DFT results

Within r2SCAN+U, LaBiFe2O6 (lanthanum bismuth iron oxide) (space group Imm2) is found to have a volume of the conventional unit cell (20 atoms) of 243.0 Å³.
KHgSb (potassium mercury antimonide) (space group P63/mmc) was studied in DFT (PBEsol), where its volume of the conventional unit cell (Z = 2) equals 203.3 Å³.
CoSbO3 (space group P21/c) was studied in r2SCAN+U+rVV10, where its volume of the conventional unit cell (Z = 8) equals 484.0 Å³.
Within HSE06 hybrid DFT, Zn2HgO3 (zinc mercury oxide) (space group C2/m) is found to have a volume of the conventional unit cell (Z = 2) of 145.7 Å³.
the Cr-Pd-Rh compound Cr12PdRh3 (space group Fm-3) was studied in PET-OMat-S (machine-learned potential), where its volume of the conventional unit cell equals 796.0 Å³ and its number of formula units Z equals 4.
Within r2SCAN meta-GGA, Zr3RhGa3Ge2 (space group P-62m) is found to have a volume of the conventional unit cell of 155.1 Å³ and a number of atoms in the cell of 9.
KLuO2 (space group R-3m) was studied in r2SCAN meta-GGA, where its volume of the conventional unit cell (hexagonal axes, Z = 3) equals 182.5 Å³.
HfZrSe4 (hafnium zirconium selenide) (space group Pc) was studied in DFT (PBEsol), where its volume of the conventional unit cell equals 267.4 Å³ and its number of formula units Z equals 2.
Cr3Ge (chromium germanide) (space group Pm-3n) was studied in r2SCAN meta-GGA, where its volume of the conventional unit cell equals 93.54 Å³, its number of formula units Z equals 2 and its volume per atom equals 11.69 Å³.
RbAlS2 (rubidium aluminum sulfide) (space group Immm) was studied in HSE06 hybrid DFT, where its volume of the conventional unit cell (Z = 4) equals 476.4 Å³.
Within r2SCAN+rVV10, HfTiSe3 (hafnium titanium selenide) (space group C2/m) is found to have a volume of the conventional unit cell (20 atoms) of 444.0 Å³.
LiTaSe3 (lithium tantalum selenide) (space group R-3c) was studied in DFT (PBEsol), where its volume of the conventional unit cell (hexagonal axes, Z = 6) equals 659.3 Å³.
the Rh-Ag-Au compound Rh8AgAu (space group P2/m) was studied in r2SCAN meta-GGA, where its volume of the conventional unit cell equals 144.0 Å³ and its number of formula units Z equals 1.
AgGa4P3Se2 (space group R3m) was studied in r2SCAN+rVV10, where its volume of the conventional unit cell (hexagonal axes, 30 atoms) equals 657.3 Å³.
Zr2N2O (space group I4/mmm) was studied in r2SCAN meta-GGA, where its volume of the conventional unit cell (10 atoms) equals 178.0 Å³.
Within DFT (PBE), VMnP (vanadium manganese phosphide) (space group P4/nmm) is found to have a volume of the conventional unit cell of 72.66 Å³ and a number of formula units Z of 2.
Within DFT (PBEsol), ZrGeSi4N8 (space group Pm) is found to have a volume of the conventional unit cell (Z = 1) of 165.0 Å³.
BaSrCu2Sb2 (barium strontium copper antimonide) (space group Imm2) was studied in HISS, where its volume of the conventional unit cell equals 669.0 Å³, its number of formula units Z equals 4 and its volume per atom equals 27.87 Å³.
Within r2SCAN+U, Mn3MoO6 (manganese molybdenum oxide) (space group R3) is found to have a volume of the conventional unit cell (hexagonal axes) of 341.1 Å³ and a number of formula units Z of 3.
the Ta-Ti-Zn-Ga compound TaTiZnGa (space group I-4m2) was studied in DFT-LDA, where its volume of the conventional unit cell equals 118.6 Å³ and its number of atoms in the cell equals 8.
Within r2SCANh, 27R-SiC (space group R3m) is found to have a volume of the conventional unit cell (hexagonal axes) of 554.6 Å³, a number of formula units Z of 27 and a volume per atom of 10.27 Å³.
MnOF2 (space group P4/mmm) was studied in PET-OMat-S (machine-learned potential), where its volume of the conventional unit cell equals 56.48 Å³ and its number of formula units Z equals 1.
Rb2SnF6 (rubidium tin fluoride) (space group P-3m1) was studied in CHGNet 0.3.0 (machine-learned potential), where its volume of the conventional unit cell equals 166.7 Å³, its number of formula units Z equals 1 and its volume per atom equals 18.52 Å³.
Within optB86b-vdW, Co (space group Fm-3m) is found to have a volume of the conventional unit cell of 42.21 Å³ and a number of atoms in the cell of 4.